Simulation summary

Within PBEsol, trigonal Ba$_{2}$GaO$_{8}$Sc$_{3}$ [No. 143] is found to have a unit cell volume (Z = 1) of 244.9 Å³. Within MEAM (force field), orthorhombic Fe$_{2}$Mn$_{3}$Ni$_{2}$ [No. 44] is found to have a unit cell volume of 166.2 Å³ and a number of atoms in the cell of 14. Within PET-MAD-S 1.6 (machine-learned potential), cubic silicon (Si) [No. 206] is found to have a unit cell volume (16 atoms) of 293.7 Å³. Within HSEsol, monoclinic CaLi$_{3}$MgN$_{4}$P [No. 11] is found to have a unit cell volume (20 atoms) of 196.8 Å³. Within r2SCAN, Ca2Sn5Sb [P4/mmm] is found to have a unit cell volume (Z = 1) of 214.3 Å³. CrFrTe₂ [No. 166] was studied in HSE06, where its unit cell volume (hexagonal axes, Z = 3) equals 403.1 Å³. cubic MgRu$_{2}$Ta [No. 225] was studied in PBEsol, where its volume of the unit cell equals 237.6 Å³ and its number of atoms in the cell equals 16. Within SevenNet-l3i5 (machine-learned potential), SnGe2Te3 [Cm] is found to have a volume of the conventional unit cell (12 atoms) of 363.6 Å³ and a volume per atom of 30.30 Å³. CdHg2ZnTe4 [P-4m2] was studied in HISS+SOC, where its conventional cell volume (8 atoms) equals 262.9 Å³ and its volume per atom equals 32.86 Å³. Within CHGNet 0.3.0 (machine-learned potential), monoclinic CrTe$_{4}$Ti$_{2}$ [No. 12] is found to have a unit cell volume (14 atoms) of 334.7 Å³. W3Se4Br2Cl2 [Cm] was studied in r2SCAN+rVV10, where its volume of the unit cell equals 503.1 Å³ and its number of atoms in the cell equals 22. tetragonal O$_{4}$Sn$_{2}$Ti [No. 135] was studied in MACE-MPA-0 (machine-learned potential), where its volume of the conventional unit cell (28 atoms) equals 440.1 Å³ and its volume per atom equals 15.72 Å³. Within r2SCAN, trigonal AtBiMgO$_{6}$ [No. 149] is found to have a cell volume V of 122.9 Å³ and a number of atoms in the cell of 9. low-barium disilicate was studied in PBE, where its cell volume V equals 499.8 Å³ and its number of atoms in the cell equals 32. Within r2SCAN+D3(BJ), LiInSi2O6 [C2/c] is found to have a unit cell volume (40 atoms) of 445.7 Å³ and a volume per atom of 11.14 Å³. cubic LiO$_{6}$Ra$_{2}$Re [No. 225] was studied in PET-MAD-S 1.6 (machine-learned potential), where its conventional cell volume (Z = 4) equals 548.4 Å³. Within PBEsol, tetragonal bismuth oxyselenide (Bi$_{2}$O$_{2}$Se) [No. 139] is found to have a conventional cell volume (10 atoms) of 182.3 Å³. orthorhombic LAO (LaAlO$_{3}$) [No. 74] was studied in LAK, where its volume of the conventional unit cell equals 222.5 Å³, its number of formula units Z equals 4 and its volume per atom equals 11.12 Å³. rhombohedral C$_{2}$TaTiV [No. 160] was studied in PBEsol, where its volume of the unit cell (hexagonal axes, Z = 3) equals 170.2 Å³. MgAg2GeTe4 [I-42m] was studied in HSE06, where its volume of the unit cell equals 513.9 Å³ and its number of formula units Z equals 2. Within PBEsol, monoclinic Al$_{2}$Li$_{2}$S$_{6}$Si [No. 9] is found to have a volume of the conventional unit cell of 883.8 Å³, a number of formula units Z of 4 and a volume per atom of 20.09 Å³. Within r2SCAN+rVV10, orthorhombic Br$_{4}$CaCs$_{2}$ [No. 55] is found to have a cell volume of 556.2 Å³ and a number of atoms in the cell of 14. Within PET-OMat-S (machine-learned potential), orthorhombic HfNZr [No. 65] is found to have a unit cell volume of 190.1 Å³ and a number of atoms in the cell of 12. Within optB86b-vdW, orthorhombic Cl$_{7}$Cu$_{4}$Li$_{9}$ [No. 65] is found to have a unit cell volume of 657.6 Å³ and a number of atoms in the cell of 40. orthorhombic Mg$_{2}$N$_{4}$SiZn$_{2}$ [No. 61] was studied in r2SCAN+rVV10, where its unit cell volume equals 810.0 Å³ and its number of formula units Z equals 8. Within PBE, orthorhombic Ca$_{2}$F$_{6}$Sr [No. 71] is found to have a unit-cell volume (18 atoms) of 267.4 Å³. Within PBEsol+D3(BJ), rhombohedral Li$_{2}$PRb [No. 166] is found to have a volume of the unit cell (hexagonal axes, 12 atoms) of 261.0 Å³. monoclinic CoNbO$_{4}$ [No. 12] was studied in PBE, where its conventional cell volume (24 atoms) equals 288.5 Å³ and its volume per atom equals 12.02 Å³. orthorhombic S$_{6}$Sb$_{3}$Sc [No. 36] was studied in r2SCAN+rVV10, where its unit cell volume (40 atoms) equals 949.2 Å³. Pd2PtCdTl2 [Cmmm] was studied in r2SCAN, where its cell volume V equals 255.1 Å³, its number of formula units Z equals 2 and its volume per atom equals 21.26 Å³. Within r2SCAN, cubic BaPt$_{4}$Y [No. 216] is found to have a volume of the conventional unit cell (24 atoms) of 477.7 Å³. Within r2SCAN, hexagonal Li$_{2}$PdPt [No. 194] is found to have a unit cell volume (8 atoms) of 109.0 Å³.